Calculated properties

Ba2TiSnO6 [P4mm] by rigid-ion Morse (force field) (remark: doubtful) → unit cell volume 134.2 Å³, number of atoms in the cell 10, volume per atom 13.42 Å³